Computed values

Within r²SCAN+rVV10, In17Te75Se8 glass (remark: a learned potential made the glass) is found to have a ρ of 5.67 g/cc.